Simulation summary

trigonal NbVI6 (P-31m, No. 162), +0.75% uniaxial strain parallel to [11-20] by DFT-LDA → magnetization M 0.37 μ_B/atom
monoclinic TiTa5C4 (C2/m, No. 12) by r2SCAN meta-GGA → magnetization M 0.00 μ_B/atom
tetragonal Ra4Hf3TiO12 (P4/mmm, No. 123) by r2SCAN meta-GGA → magnetization M 0.00 μ_B/atom
orthorhombic Cu4Ge3SiO12 (Pmm2, No. 25) by r2SCAN+rVV10 → magnetization M 0.00 μ_B/atom
orthorhombic Ti4MnCr (Cmme, No. 67), SL with (m, n) = (2, 2) by WC → magnetization M 0.23 μ_B/atom
monoclinic C6H12CuN4OS2 (Cc, No. 9) by r2SCAN+rVV10 → magnetization M 0.04 μ_B/atom
tetragonal V2Mn (I4/mmm, No. 139) by r2SCAN meta-GGA → magnetization M 0.00 μ_B/atom
CeGdPt6 (P4/mmm) by r2SCAN meta-GGA → magnetization M 0.00 μ_B/atom